Computed values

In2UI4Cl2 [C2/m] was studied in r2SCAN+rVV10, where its in-plane hole effective mass m*h,∥ equals 13 m0, its hole density-of-states effective mass equals 4.5 m0, its effective density of states in the valence band at 300 K equals 2.4e+20 cm^-3, its spacing between the uppermost valence band and the next one of like spin equals 0.08 eV and its energy distance to the opposite-spin VBM equals 0.60 eV. Within r2SCAN+U+rVV10, LiMoBr6 [C2/m, #12] is found to have an in-plane hole effective mass m*h,∥ of 2.6 m0, a hole density-of-states effective mass of 4.5 m0, an effective density of states in the valence band at 300 K of 2.4e+20 cm^-3, a spacing between the uppermost valence band and the next one of like spin of 0.00 eV and an energy distance to the opposite-spin VBM of 0.10 eV. SrMn5Cl12 [C2/m, #12] was studied in r2SCAN+U+rVV10, where its in-plane hole effective mass m*h,∥ equals 5.5 m0, its hole density-of-states effective mass equals 6.2 m0, its effective density of states in the valence band at 300 K equals 3.9e+20 cm^-3, its spacing between the uppermost valence band and the next one of like spin equals 0.00 eV and its energy distance to the opposite-spin VBM equals 0.15 eV. Within r2SCAN+rVV10, PbNp2Br8 [C2/m] is found to have an in-plane hole effective mass m*h,∥ of 5.6 m0, a hole density-of-states effective mass of 9.0 m0, an effective density of states in the valence band at 300 K of 6.8e+20 cm^-3, a spacing between the uppermost valence band and the next one of like spin of 0.00 eV and an energy distance to the opposite-spin VBM of 1.02 eV.